DFT results

According to r2SCAN+U+rVV10, CoMnO4 in Pmc21 has a net magnetisation M of the isolated layer of 4 μB per formula unit, a layer thickness d (between outermost atomic centres) of 1.90 angstrom, a strain ε of the layer when freed from the bulk of -0.2 %, a bulk interlayer spacing of 4.38 angstrom and a closest interlayer contact distance of 2.98 angstrom.